DFT results

Compound, Space group, Theory, Dominant Raman mode frequency [cm^-1], Percent area of the most intense Raman band, Scattering efficiency per unit path length and solid angle of the strongest Raman peak [×10⁻⁹ per cm per sr], sum of the scattering efficiencies of all Raman lines [×10⁻⁹ per cm per sr], Average electronic dielectric constant
ordered Mg₀.₅Zn₀.₅Te, No. 160, r²SCAN+rVV10 and r²SCAN, 175, 25, 24, 93, 6.33